Calculations on tetragonal I₄SeTl₆ (space group P4/mnc, tetragonal) with revTPSS yield a ΔEf of -0.55 eV per atom. In the lab, I4SeTl6 (P4/mnc) shows a formation enthalpy of -609.7 kJ/mol (298 K, EMF).
Calculations on tetragonal GeS₄Sn (space group I4̄, tetragonal) with HSE06 yield a ΔEf of -0.37 eV per atom.
Calculations on trigonal S₃Se₃SnZr₂ (space group P3m1, trigonal) with r2SCAN+rVV10 yield a ΔEf of -1.29 eV per atom.
Calculations on HfNi4Pt (space group F-43m) with r2SCAN yield a ΔEf of -0.51 eV per atom.
With vdW-DF3-opt2, we obtain for zinc-blende BeS (space group F-43m) a ΔEf of -1.18 eV per atom. Measurements on it find a formation enthalpy of -56.1 kcal/mol (298 K).
With OFR2, we obtain for Ta2VSi6 (space group C222) (remark: doubtful: it includes the strain energy of another functional's geometry) a ΔEf of -0.42 eV per atom.
With r2SCAN+rVV10, we obtain for C10H16N2O3S4 (space group C2/c) a ΔEf of -0.18 eV per atom.
With r2SCAN, we obtain for trigonal As₄Cu₂Sr₃Zn₂ (space group P3̄m1, trigonal) a ΔEf of -0.89 eV per atom.
With r2SCAN+rVV10, we obtain for BaSrSb2As2 (space group Pm) a ΔEf of -0.92 eV per atom.
Calculations on rhombohedral CdCl₂ (space group R3̄m, rhombohedral) with rev-vdW-DF2 yield a ΔEf of -1.24 eV per atom. When it is measured, the formation enthalpy is -391.5 kJ/mol (C19, 298.15 K).
Calculations on monoclinic BaBi₂In₃ (space group C2/m, monoclinic) with r2SCAN+SOC yield a ΔEf of -0.38 eV per atom.
Calculations on TlIn4I5 (space group Immm) with PBEsol yield a ΔEf of -0.58 eV per atom.
Calculations on hexagonal Au₂NbS₄V (space group P6̄m2, hexagonal) with r2SCAN yield a ΔEf of -0.89 eV per atom.
With PBEsol, we obtain for La5Bi4Se (space group Immm) a ΔEf of -1.24 eV per atom.
With SCAN, we obtain for triclinic AgI₃O₉Pd (space group P1̄, triclinic) a ΔEf of -0.37 eV per atom.
With r2SCAN+U, we obtain for monoclinic BaCo₃O₆ (space group C2/m, monoclinic) a ΔEf of -1.61 eV per atom.
With WC, we obtain for monoclinic Li₂MgS₂SiTe₂ (space group C2, monoclinic) a ΔEf of -0.88 eV per atom.
With r2SCAN, we obtain for monoclinic RuSi₃W₂ (space group P2₁, monoclinic) a ΔEf of -0.31 eV per atom.
With r2SCAN, we obtain for hexagonal Cu₂Ni₅Ru (space group P6̄m2, hexagonal) (remark: doubtful: it includes the strain energy of another functional's geometry) a ΔEf of 0.15 eV per atom.
With r2SCAN, we obtain for tetragonal GaIr₂Zr (space group I4/mmm, tetragonal) a ΔEf of -0.83 eV per atom.
Calculations on monoclinic CaLa₂MoO₆ (space group P2₁/c, monoclinic) with r2SCAN+U yield a ΔEf of -3.22 eV per atom.
Calculations on monoclinic AsGeP (space group C2, monoclinic) with r2SCAN+rVV10 yield a ΔEf of 0.02 eV per atom.
Calculations on Sc2NiZn3 (space group R-3m) with r2SCAN yield a ΔEf of -0.41 eV per atom.
Calculations on tetragonal Eu₂OP₂Sr₂ (space group I4/mmm, tetragonal) with r2SCAN+rVV10 yield a ΔEf of -1.85 eV per atom.